First-principles data

formula	space group	theory	result
monoclinic ZrV2F8	C2/m	r2SCAN + spin-orbit coupling	magnetocrystalline anisotropy energy per unit volume 0.017 MJ/m³; magnetocrystalline anisotropy energy 0.0076 meV per magnetic atom
hexagonal Y3FeAl3Sn2	P-62m	r2SCAN + spin-orbit coupling	magnetocrystalline anisotropy energy per unit volume 0.039 MJ/m³; magnetocrystalline anisotropy energy 0.048 meV per magnetic atom
orthorhombic Hf2Co2Ni	Immm	r2SCAN + spin-orbit coupling	magnetocrystalline anisotropy energy per unit volume 0.39 MJ/m³; magnetocrystalline anisotropy energy 0.089 meV per magnetic atom
NiRhIrPd	P4mm	r2SCAN + spin-orbit coupling	magnetocrystalline anisotropy energy per unit volume 1.15 MJ/m³; magnetocrystalline anisotropy energy 0.38 meV per magnetic atom
orthorhombic Fe2Ni8B	Immm	r2SCAN + spin-orbit coupling	magnetocrystalline anisotropy energy per unit volume 0.55 MJ/m³; magnetocrystalline anisotropy energy 0.040 meV per magnetic atom; anisotropy field 1.4 T; dimensionless magnetic hardness (κ) 0.82; upper bound on (BH)_max 203 kJ/m³; spin magnetisation 1.01 T
tetragonal CoPdZn2	P4/mmm	r2SCAN + spin-orbit coupling	magnetocrystalline anisotropy energy per unit volume -0.64 MJ/m³; magnetocrystalline anisotropy energy -0.21 meV per magnetic atom
cubic Ba2MgIrO6	Fm-3m	r2SCAN + spin-orbit coupling	magnetocrystalline anisotropy energy per unit volume 2.42 MJ/m³; magnetocrystalline anisotropy energy 2.0 meV per magnetic atom
MgHf3Co4	R-3m	r2SCAN + spin-orbit coupling	magnetocrystalline anisotropy energy per unit volume 0.65 MJ/m³; magnetocrystalline anisotropy energy 0.12 meV per magnetic atom; anisotropy field 8.0 T; dimensionless magnetic hardness (κ) 4.40; upper bound on (BH)_max 8 kJ/m³; spin magnetisation 0.21 T
tetragonal CrFe2Pd9	P4/mmm	r2SCAN + spin-orbit coupling	magnetocrystalline anisotropy energy per unit volume -0.63 MJ/m³; magnetocrystalline anisotropy energy -0.23 meV per magnetic atom; spin magnetisation 0.37 T
tetragonal CrCoRh4Ga2	P4/mmm	r2SCAN + spin-orbit coupling	magnetocrystalline anisotropy energy per unit volume -0.73 MJ/m³; magnetocrystalline anisotropy energy -0.24 meV per magnetic atom; spin magnetisation 0.56 T
FePd5Zn4	P4/mmm	r2SCAN + spin-orbit coupling	magnetocrystalline anisotropy energy per unit volume -0.46 MJ/m³; magnetocrystalline anisotropy energy -0.40 meV per magnetic atom; spin magnetisation 0.31 T
tetragonal V3MoCr2	P4/mmm	r2SCAN + spin-orbit coupling	magnetocrystalline anisotropy energy per unit volume -0.15 MJ/m³; magnetocrystalline anisotropy energy -0.015 meV per magnetic atom
FeIr5Al4	P4/mmm	r2SCAN + spin-orbit coupling	magnetocrystalline anisotropy energy per unit volume 1.73 MJ/m³; magnetocrystalline anisotropy energy 1.5 meV per magnetic atom; anisotropy field 12 T; dimensionless magnetic hardness (κ) 3.92; upper bound on (BH)_max 28 kJ/m³; spin magnetisation 0.38 T
NiPd2	C2/m	r2SCAN + spin-orbit coupling	magnetocrystalline anisotropy energy per unit volume 0.47 MJ/m³; magnetocrystalline anisotropy energy 0.12 meV per magnetic atom; anisotropy field 2.6 T; dimensionless magnetic hardness (κ) 1.69; upper bound on (BH)_max 41 kJ/m³; spin magnetisation 0.45 T
monoclinic VTeSe4	C2/m	r2SCAN + spin-orbit coupling	magnetocrystalline anisotropy energy per unit volume 0.44 MJ/m³; magnetocrystalline anisotropy energy 0.40 meV per magnetic atom; spin magnetisation 0.09 T
Sc2ZrFe9	R-3m	r2SCAN + spin-orbit coupling	magnetocrystalline anisotropy energy per unit volume -0.70 MJ/m³; magnetocrystalline anisotropy energy -0.082 meV per magnetic atom; spin magnetisation 1.25 T
RhPd12Pt3	P4/mmm	r2SCAN + spin-orbit coupling	magnetocrystalline anisotropy energy per unit volume 0.68 MJ/m³; magnetocrystalline anisotropy energy 1.0 meV per magnetic atom; anisotropy field 5.4 T; dimensionless magnetic hardness (κ) 2.90; upper bound on (BH)_max 20 kJ/m³; spin magnetisation 0.32 T
C40 VSi2	P6422	r2SCAN + spin-orbit coupling	magnetocrystalline anisotropy energy per unit volume 0.0082 MJ/m³; magnetocrystalline anisotropy energy 0.0019 meV per magnetic atom
hexagonal Nb2MnNi3	P6_3/mmc	r2SCAN + spin-orbit coupling	magnetocrystalline anisotropy energy per unit volume -1.17 MJ/m³; magnetocrystalline anisotropy energy -0.58 meV per magnetic atom; spin magnetisation 0.37 T
rhombohedral Hf3Fe7Co2	R-3m	r2SCAN + spin-orbit coupling	magnetocrystalline anisotropy energy per unit volume 1.55 MJ/m³; dimensionless magnetic hardness (κ) 1.16; upper bound on (BH)_max 289 kJ/m³; spin magnetisation 1.20 T
tetragonal V3Cr2Mn	P4/mmm	r2SCAN + spin-orbit coupling	magnetocrystalline anisotropy energy per unit volume -0.10 MJ/m³; magnetocrystalline anisotropy energy -0.0082 meV per magnetic atom; spin magnetisation 0.22 T
orthorhombic Fe3RhPt4	Pmma	r2SCAN + spin-orbit coupling	magnetocrystalline anisotropy energy per unit volume 4.99 MJ/m³; magnetocrystalline anisotropy energy 1.2 meV per magnetic atom; anisotropy field 10 T; dimensionless magnetic hardness (κ) 2.09; upper bound on (BH)_max 287 kJ/m³; spin magnetisation 1.20 T
monoclinic Mn2TaSe6	C2/m	r2SCAN + spin-orbit coupling	magnetocrystalline anisotropy energy per unit volume 0.11 MJ/m³; magnetocrystalline anisotropy energy 0.069 meV per magnetic atom; dimensionless magnetic hardness (κ) 0.93; upper bound on (BH)_max 32 kJ/m³; spin magnetisation 0.40 T
LaMnPt2	R-3m	r2SCAN + spin-orbit coupling	magnetocrystalline anisotropy energy per unit volume 1.08 MJ/m³; magnetocrystalline anisotropy energy 0.57 meV per magnetic atom